DFT results

Task: estimate the r²SCAN with HSE06 band edges result for a substitutional Cl impurity at the O site in TiGe$_2$O$_6$ (C2/c) (8f lattice site located at 0.13, 0.48, 0.94) (remark: further charges may be stable).
Answer: (+/0) level relative to the valence band maximum 3.92 eV and (+/0) level's depth below the conduction band minimum 1.21 eV

Q: What does DFT (r2SCAN) give for Sr$_2$PtAl (Amm2)?
A: The V/N is 30.0 Å³ per atom.

Task: estimate the DFT (r2SCAN) result for Sc$_4$IrPt$_2$ (R$\bar{3}$m).
Answer: Im ε$_{inter}$ at ħω = 3 eV 7.9 and Im ε$_{inter}$ at ħω = 5 eV 11

Task: estimate the DFT (PBEsol) result for CoCuPd$_8$ (Cmmm) (under 3 GPa pressure) (remark: without LO-TO splitting).
Answer: highest phonon wavenumber at q = 0 (without LO–TO splitting) 246 cm-1

Task: estimate the r²SCAN+SOC result for FePdAu (I4mm).
Answer: m$_{orb}$(Au) for M ∥ c 0.023 μB and orbital moment μ$_L$ of Au with magnetisation parallel to [110] 0.032 μB

Task: estimate the r²SCAN+rVV10 result for La3YSe6 (R-3).
Answer: average Bader volume per La atom 23.2 Å3, average Bader volume per Y atom 15.0 Å3 and average Bader volume per Se atom 39.8 Å3

Task: estimate the DFT (r2SCAN) result for a (010)-oriented Gd$_2$W$_4$O$_{15}$ surface (P2$_1$/c) (top layer half a plane of O, then O, O, W, O, half a plane of O and W, from the bulk band edges).
Answer: surface electron affinity 4.82 eV

Task: estimate the HSE06+SOC result for n-type carriers in Be$_2$SnGeAs$_4$ (I$\bar{4}$).
Answer: Seebeck coefficient (1e+18 cm⁻³ doping, 600 K) -569 uV/K, Seebeck coefficient (1e+19 cm⁻³ doping, 600 K) -373 uV/K, Seebeck coefficient (1e+20 cm⁻³ doping, 600 K) -196 uV/K and Seebeck coefficient (1e+21 cm⁻³ doping, 600 K) -87 uV/K

Task: estimate the DFT (r2SCAN) result for HoCuIn (P$\bar{6}$2m).
Answer: ⟨q$_{Bader}$⟩(Ho) 1.50 e, ⟨q$_{Bader}$⟩(Cu) -1.02 e and ⟨q$_{Bader}$⟩(In) -0.48 e

Task: estimate the PBEsol+DMFT result for BaNiZnH$_6$ (P$\bar{6}$m2).
Answer: calculated electronic band gap 0.00 eV

Q: What does r²SCAN+SOC give for p-type carriers in beta-yttrium fluoride (remark: The holes are so heavy that they may hop rather than move in bands, which the calculation assumes)?
A: The (S²σ/τ)_max at T = 300 K is 15 ×10¹⁰ W/(m K² s), the (S²σ/τ)_max at T = 600 K is 16 ×10¹⁰ W/(m K² s) and the (S²σ/τ)_max at T = 900 K is 16 ×10¹⁰ W/(m K² s).

Q: What does hybrid DFT (HSE06) give for Hf$_2$TaMo$_3$ (P4mm)?
A: The lowest zone-center optical phonon frequency (negative if imaginary) is -38.36 cm-1.